La4Pd3Ga (Pmm2, #25)
functional: r²SCAN
spectral reflectance R(λ) at 450 nm: 45 %
spectral reflectance R(λ) at 550 nm: 51 %
spectral reflectance R(λ) at 633 nm: 52 %
spectral reflectance R(λ) at 650 nm: 53 %

BaPdZn11 (C2/m, #12)
functional: r²SCAN
spectral reflectance R(λ) at 450 nm: 69 %
spectral reflectance R(λ) at 550 nm: 71 %
spectral reflectance R(λ) at 633 nm: 70 %
spectral reflectance R(λ) at 650 nm: 70 %

Ba4Ag3Ga (Pmm2, #25)
functional: r²SCAN
spectral reflectance R(λ) at 450 nm: 37 %
spectral reflectance R(λ) at 550 nm: 49 %
spectral reflectance R(λ) at 633 nm: 57 %
spectral reflectance R(λ) at 650 nm: 59 %

Ti2RuPd (P4/mmm, #123)
functional: r²SCAN
spectral reflectance R(λ) at 450 nm: 50 %
spectral reflectance R(λ) at 550 nm: 44 %
spectral reflectance R(λ) at 633 nm: 47 %
spectral reflectance R(λ) at 650 nm: 47 %